{"compound": "triclinic Se3S5", "space_group": "P1", "method": "r2SCAN+D3(BJ)", "effective mass of electrons [mₑ]": 0.36}
{"compound": "monoclinic Na2Sr3ThS6", "space_group": "C2/m", "method": "r2SCAN+rVV10 shifted to the HSE06 gap", "real part of the refractive index for E ∥ b at 589 nm": 2.22, "refractive index at 589 nm for light polarized at 7° to a": 2.23, "refractive index at 589 nm for light polarized nearly perpendicular to the ab plane": 2.25}
{"compound": "HgGa4Sb4Te", "space_group": "R3m", "system": "La on Hg's site, in the growth that favours it most", "method": "r2SCAN+rVV10 with HSE06 band edges", "formation energy in the +1 charge state with the Fermi level at the valence band maximum [eV]": 1.55, "formation energy in the 0 charge state with the Fermi level at the valence band maximum [eV]": 2.12, "formation energy in the -1 charge state with the Fermi level at the valence band maximum [eV]": 3.15}
{"compound": "rhombohedral Tl2ZnSnF6", "space_group": "R-3", "method": "r²SCAN", "d_NN(Zn–F) [Å]": 2.04, "d_NN(Sn–F) [Å]": 2.37, "d_NN(Tl–F) [Å]": 2.89}
{"compound": "La2Au3Zn", "space_group": "Fmmm", "method": "r²SCAN", "density of states at the Fermi level with spin-orbit coupling [per eV per atom]": 0.65}
{"compound": "tetragonal Ag2La3In", "space_group": "P4/mmm", "system": "with the lattice vectors of Mg2La3In", "method": "DFT-LDA", "remark": "doubtful: the average over energy may be far from the value at the Fermi level itself, and can even change the other way", "electronic DOS in a window of about ±0.2 eV centered on the Fermi energy [states/eV per atom]": 1.146}
{"compound": "PtGe", "space_group": "P63/mmc", "method": "r²SCAN", "DOS at E_F [per eV per atom]": 0.41}
{"compound": "orthorhombic ordered Ta2Al0.5Ga0.5", "space_group": "Cmmm", "method": "OFR2", "E_f [eV per atom]": -0.13}
{"compound": "pyrochlore calcium pyrotantalate", "method": "r2SCAN+rVV10", "STH level depth [eV]": 1.32, "E_ST(h⁺) [eV]": 0.492}
{"compound": "tetragonal FeRhPd", "space_group": "I4mm", "method": "r²SCAN", "EFG V_zz (Fe) [×10²¹ V/m²]": -0.48, "electric field gradient asymmetry η at the iron nucleus": 0.00, "EFG V_zz (Rh) [×10²¹ V/m²]": 1.62, "electric field gradient asymmetry η at the rhodium nucleus": 0.00, "EFG V_zz (Pd) [×10²¹ V/m²]": 0.44, "electric field gradient asymmetry η at the palladium nucleus": 0.00}
{"compound": "orthorhombic CuCr2PuO8", "space_group": "Cmmm", "method": "r2SCAN+U", "mean net atomic charge of Cu from Bader analysis [e]": 1.38, "mean net atomic charge of Cr from Bader analysis [e]": 2.04, "mean net atomic charge of Pu from Bader analysis [e]": 2.68, "mean net atomic charge of O from Bader analysis [e]": -1.02}
{"compound": "Sr3Mg4Au4", "space_group": "Immm", "method": "r²SCAN", "reflectivity for light of wavelength 450 nm [%]": 60, "reflectivity for light of wavelength 550 nm [%]": 70, "reflectivity for light of wavelength 633 nm [%]": 73, "reflectivity for light of wavelength 650 nm [%]": 73}
{"compound": "triclinic Y2AlInBr8", "space_group": "P-1", "method": "r2SCAN+rVV10", "remark": "doubtful", "effective mass of electrons [mₑ]": 1.03}
{"compound": "sapphire (aluminum(III) oxide)", "system": "nearest-neighbor Ca_Al–Mg_Al pair", "method": "HSE", "remark": "the host may rearrange around Ca_Al–Mg_Al(+2)", "μ_spin(q = +2) [Bohr magnetons]": 2}
{"compound": "NiAs-type manganese monoselenide", "space_group": "P6_3/mmc", "method": "r²SCAN", "Mn phonon band center [cm-1]": 129, "Se phonon band center [cm-1]": 138}
{"compound": "Fe2Ga", "space_group": "I4/mcm", "method": "GGA-PBEsol", "V/N [Å³ per atom]": 12.5}
{"compound": "Sc2O2S", "space_group": "P63/mmc", "system": "interstitial O, in the growth that favours it most", "method": "r2SCAN with HSE06 band edges", "remark": "further charges may be stable", "formation energy with the Fermi level at midgap [eV]": 1.83}
{"compound": "triclinic ordered Sb2Se0.75S2.25", "space_group": "P-1", "system": "(001) surface plane, outermost layer Se, subsurface S, 2 Sb, 2 S and Se, from the bulk band edges", "method": "r2SCAN+rVV10", "E_vac − E_VBM [eV]": 5.50}
{"compound": "SO3", "space_group": "P21/c", "system": "+3% biaxial strain in the (001) plane", "method": "HSE06+BSE", "lowest direct exciton binding energy [eV]": 2.322, "spectral position of the lowest-energy bright exciton [eV]": 5.561, "strong-absorption edge at α = 10 × 10⁴ cm⁻¹ [eV]": 5.430, "reflectance (589 nm) [%]": 6.529, "n(589 nm)": 1.686}
{"compound": "rhombohedral Ca4MgTe5", "space_group": "R-3m", "method": "r2SCAN+rVV10", "elastic constant C11 [GPa]": 76.3, "elastic constant C12 [GPa]": 24.6, "elastic constant C13 [GPa]": 28.3, "elastic constant C33 [GPa]": 74.4, "elastic constant C44 [GPa]": 32.5, "elastic constant C14 [GPa]": 6.1}
{"compound": "tetragonal sodium bismuth tetrafluoride", "space_group": "P4/mmm", "method": "r²SCAN", "E_f [eV per atom]": -2.75}
{"compound": "monoclinic Tl2CuAsO4", "space_group": "P2_1/c", "method": "r²SCAN", "r2SCAN band gap without spin-orbit coupling [eV]": 1.50}
{"compound": "hexagonal PrNi4B", "space_group": "P6/mmm", "method": "r²SCAN", "bulk modulus [GPa]": 161}
{"compound": "ilmenite-type manganese metastannate", "space_group": "R-3", "method": "r2SCAN+U", "calculated direct band gap [eV]": 1.62}
{"compound": "Ni7Sn8", "space_group": "P2/m", "method": "r²SCAN", "a-axis lattice constant [Å]": 5.177, "lattice constant b [Å]": 4.069, "c lattice constant [Å]": 12.34}
{"compound": "triclinic MgMo3S4", "space_group": "P-1", "system": "V_Mg defect, at the defect's most favorable μ limit", "method": "r2SCAN with HSE06 band edges", "remark": "further charges may be stable", "formation energy in the -2 charge state with the Fermi level at the valence band maximum [eV]": 1.23}
{"compound": "tetragonal Ti3Mn2Ir", "space_group": "P4/mmm", "system": "Ir-193 Mossbauer data", "method": "r²SCAN", "Ir isomer shift δ (vs. Ir metal) [mm/s]": 1.36}
{"compound": "orthorhombic Al5As3S3", "space_group": "Pmm2", "method": "HSEsol", "calculated direct band gap [eV]": 2.17, "calculated SOC-corrected band gap [eV]": 2.15, "crystal density [g/cm³]": 3.06, "formation energy ΔE_cp relative to the most competing phases [meV atom⁻¹]": 46}
{"compound": "tetragonal La2NiAl7", "space_group": "I4_1md", "method": "r²SCAN", "DOS at E_F [per eV per atom]": 0.21}
{"compound": "cubic LiCaRhH6", "space_group": "F-43m", "method": "r2SCAN+SOC", "valence-band spin-splitting energy [meV]": 0.00, "spin splitting Δ_CB [meV]": 0.00}
{"compound": "tetragonal Ni2BiS", "space_group": "P4/nmm", "method": "r²SCAN", "calculated bandgap [eV]": 0.00}
{"compound": "monoclinic molybdenum(V) fluoride", "space_group": "C2/m", "method": "r2SCAN+U+rVV10", "calculated bandgap [eV]": 1.82}